Calculated properties

Ge2Sn3Si3 (R3m) by GGA-PBEsol → volume of the unit cell (hexagonal axes) 622.3 Å³, number of formula units Z 3, volume per atom 25.93 Å³
GaMo4Se8 (F-43m) by r²SCAN → cell volume V 1077 Å³, number of formula units Z 4
RuNi2Al3 (P4/mmm) by SOGGA → volume of the conventional unit cell 73.33 Å³, number of atoms in the cell 6
D03 Ta₃W (Fm3̄m) by PET-MAD-S 1.6 (machine-learned potential) → unit cell volume 278.8 Å³, number of formula units Z 4
Cu2HgSnTe4 (I-42m) by r2SCAN+SOC → volume of the conventional unit cell 483.5 Å³, number of formula units Z 2
Hg₄P₆N₁₂O (I4̄3m) by BEEF-vdW → unit cell volume 615.4 Å³, number of formula units Z 2
KAgPo (P4/nmm) by SOGGA → volume of the unit cell (6 atoms) 186.2 Å³, volume per atom 31.03 Å³
La₂Pt₂InH₅ (P4/mbm) by r²SCAN → unit cell volume (20 atoms) 288.0 Å³
InTiAs₂ (P3m1) by PET-OMat-S (machine-learned potential) → unit cell volume 108.4 Å³, number of atoms in the cell 4
B2 RuAl (Pm-3m) by MS2 → unit cell volume 26.44 Å³, number of formula units Z 1, volume per atom 13.22 Å³
Y4HfRu (P4/mmm) by HSE → conventional cell volume 165.2 Å³, number of formula units Z 1
La₂Pd₃AgGe₄ (P4̄m2) by r²SCAN → volume of the conventional unit cell 198.3 Å³, number of formula units Z 1
MgZn₄O₅ (Imm2) by r²SCAN → cell volume 236.0 Å³, number of formula units Z 2, volume per atom 11.80 Å³
Ir₆Zn₃ZrAl₂ (Immm) by HISS → unit cell volume 335.0 Å³, number of formula units Z 2, volume per atom 13.96 Å³
Heusler TmPd₂Sn by GGA-PBEsol → volume of the conventional unit cell 296.4 Å³, number of atoms in the cell 16
η-AuSn₄ (Ccce) by GGA-PBE → cell volume V (Z = 4) 525.8 Å³, volume per atom 26.29 Å³
CdSiN2 (I-42d) by r2SCAN+rVV10 → conventional cell volume (Z = 4) 186.9 Å³
VIrBe₂ (F4̄3m) by r²SCAN → volume of the unit cell (16 atoms) 179.7 Å³, volume per atom 11.23 Å³
ScZr₃Cl₄ (R3̄m) by r2SCAN+D4 → unit-cell volume (hexagonal axes) 1098 Å³, number of atoms in the cell 48, volume per atom 22.88 Å³
Ba2Au6SiGe (P4mm) by r²SCAN → volume of the conventional unit cell (10 atoms) 231.8 Å³
TiTaFe₆ (P6̄m2) by r²SCAN → conventional cell volume 103.5 Å³, number of atoms in the cell 8
wolframite indium tantalate (P2/c) by PET-OMat-S (machine-learned potential) → cell volume 150.3 Å³, number of formula units Z 2, volume per atom 12.52 Å³
tellurium-I by PBEsol+D3 → unit cell volume 94.95 Å³, number of atoms in the cell 3, volume per atom 31.65 Å³
alpha-LiAlO2 (R-3m) by GGA-PBEsol → volume of the conventional unit cell (hexagonal axes) 96.62 Å³, number of atoms in the cell 12